| Formula | Space group | System | Method | Volume per atom [A^3/atom] |
|---|---|---|---|---|
| hexagonal NiSr | P63/mmc | nonmagnetic calculation | r2SCAN+rVV10 | 28.0 |
| rhombohedral AlGa3BN5 | R3m | - | DFT (LDA) | 10.0 |